Simulation summary

BeSi$_3$As$_2$ [Cmc2$_1$] was studied in r²SCAN, where its volume equals 19.4 Å³ per atom. Within r²SCAN, KPrP$_4$O$_{12}$ [P2$_1$] is found to have a highest polar longitudinal frequency of 1328 cm-1. Within r²SCAN, Sc$_{12}$C$_5$N [C2/m] is found to have an electrons outside the atoms per formula unit of 0.82. Within r²SCAN, Mn$_6$N [P-31m] (+0.8% biaxial strain in the (0001) plane) is found to have a volume of 9.9 Å³ per atom. LaPu$_2$F$_{11}$ [Ibam] was studied in r²SCAN+U, where its largest spin moment within a sphere equals 3.52 μB and its best other order less best altermagnet equals -1.7 meV per magnetic atom. Within PBEsol+D3(BJ)-ATM+SOC, Na$_4$Au$_2$PSb [Amm2] is found to have a theoretical band gap of 0.00 eV. Within HSE06, RbY$_2$AgSe$_4$ [Cmcm] is found to have a theoretical least direct gap of 2.17 eV and a theoretical band gap with spin-orbit coupling of 1.93 eV. Within r²SCAN+rVV10, Bi$_3$As [Pmm2] is found to have a reflectance (450 nm) of 75 %, a reflectance (550 nm) of 76 %, a reflectance (633 nm) of 73 % and a reflectance (650 nm) of 72 %.